formula; space group; method; result
GeSi2; P3m1; GFN1-xTB (tight binding); "unit cell volume 272.6 Å³; number of atoms in the cell 12; volume per atom 22.72 Å³"
perovskite YGaO3; Pnma; r2SCAN; unit cell volume (20 atoms) 219.6 Å³
PtRhCu6; P4/mmm; MACE-MPA-0 (machine-learned potential); unit cell volume (8 atoms) 102.7 Å³
HfNb3O6; R-3; HSE06; "unit cell volume (hexagonal axes) 831.6 Å³; number of formula units Z 6; volume per atom 13.86 Å³"
AgTe3; Im-3m; PBE; unit cell volume (8 atoms) 231.7 Å³
ZrPdSe4; P2/m; LDA; unit cell volume (6 atoms) 127.9 Å³
NaAgNb6O16; C2; MACE-MPA-0+D3(BJ) (machine-learned potential); unit cell volume (Z = 2) 606.8 Å³
Ca3BPO3; P63/mmc; SCAN+rVV10; "unit cell volume 261.5 Å³; number of atoms in the cell 16"